Computed values

[r²SCAN+rVV10] C15H14INO (#4): enthalpy of formation = -0.07 eV/atom
[DFT (r2SCAN)] As4 Hf2 Pd4 Zr1 (#6): enthalpy of formation = -0.88 eV/atom